| formula | symmetry | system | method | mean lattice thermal conductivity in grains of 20 nm at 300 K by the Boltzmann equation in r2SCAN, with one element's mass changed [W/(m K)] |
|---|---|---|---|---|
| triclinic Ba<sub>4</sub>N<sub>4</sub>Zr | P-1 | temperature: 300, grain: 20, mass of: Ba, mass: 56.4 | Boltzmann equation in r2SCAN, with Ba's mass set to 56.4 | 1.09 |